## AgZn₂GaSe₄ [#121]
a model fitted to full electron-phonon transport (PBEsol, on bands fitted to HSE06's, with spin-orbit coupling) results
maximum p-type power factor (direction-averaged, from a model fitted to full matrix elements): 11 μW/(cm K²)